DFT results

crystal & symmetry & functional & states at the Fermi level [per eV per atom] \\
\hline
KFeTiSe3 & P21/m & r2SCAN meta-GGA & 0.26 \\
tetragonal MgCo$_5$Ga$_4$ & P4/mmm & r2SCAN meta-GGA & 0.28 \\
IrZn2 & Cmcm & r2SCAN meta-GGA & 0.20 \\
tetragonal La$_{12}$ScSn$_3$ & P4/mmm & r2SCAN meta-GGA & 1.21 \\
cubic Cs$_2$LiEuI$_6$ & Fm$\bar{3}$m & r2SCAN+rVV10 & 0.66 \\
Li3MnPtO6 & C2 & r2SCAN meta-GGA & 0.14 \\
tetragonal TaMnRu$_2$ & P4/mmm & r2SCAN meta-GGA & 0.41 \\
monoclinic Zr$_2$VNi$_4$As$_4$ & Pm & r2SCAN meta-GGA & 0.35 \\
Y2RhCu2 & C2/m & r2SCAN meta-GGA & 0.50 \\
orthorhombic YCo$_2$SnC & Cmcm & r2SCAN meta-GGA & 0.45 \\
hexagonal CaMgIr & P$\bar{6}$2m & r2SCAN meta-GGA & 0.44 \\
rhombohedral Pd$_3$InSb$_8$ & R$\bar{3}$ & r2SCAN+rVV10 & 0.47 \\